DFT results

Compound & Symmetry & Functional & Result \\
\hline
PtAu & P4/mmm, #123 & GGA-PBEsol & volume of the conventional unit cell 31.80 Å³; number of atoms in the cell 2; volume per atom 15.90 Å³ \\
BaIn2O4 & I4/mmm, #139 & rev-vdW-DF2 & volume of the conventional unit cell (Z = 2) 210.0 Å³ \\
Mo4Co3 & P6/mmm, #191 & HSE & volume of the conventional unit cell 90.37 Å³; number of formula units Z 1; volume per atom 12.91 Å³ \\
ScNi4Cu & F-43m, #216 & GGA-PBEsol & volume of the conventional unit cell (24 atoms) 290.3 Å³ \\
Tl3AsS4 & I-43m, #217 & r2SCAN+rVV10 & volume of the conventional unit cell (Z = 2) 437.0 Å³ \\
BeZnTe2 & Pmc21, #26 & GGA-PBEsol & volume of the conventional unit cell 199.1 Å³; number of atoms in the cell 8; volume per atom 24.89 Å³ \\
In5B2Sb7 & I-4m2 & PET-OMat-S (machine-learned potential) & volume of the conventional unit cell 856.7 Å³; number of atoms in the cell 28 \\
Ti3NbSiC2 & Cmcm & PET-MAD-S 1.6 (machine-learned potential) & volume of the conventional unit cell (Z = 4) 359.6 Å³; volume per atom 12.84 Å³ \\